DFT results

* glassy Si61N39 (at.%, density 2.618 g/cm³): r2SCAN with HSE06's shift (remark: a learned potential made the glass; this method failed a lab check: refractive index) index of refraction at 633 nm 3.200